DFT results

| crystal | space group | theory | spin contribution to the Ti magnetic moment [Bohr magnetons] |
|---|---|---|---|
| Na2Ti2Sb2O | I4/mmm | revPBE+D3 | 0.28 |